Computed values

Zr2Pd4Cu3 (space group No. 12) | r²SCAN | principal EFG component Vzz at the Zr site: 3.40 ×10²¹ V/m² | EFG asymmetry (Zr): 0.06 | abs(CQ) for Zr: 14.5 MHz | highest ν_NQR(Zr): 4.33 MHz
NaCd2Zn2P3 (space group No. 166) | r²SCAN (remark: without LO-TO splitting) | top zone-centre optical mode: 319 cm^-1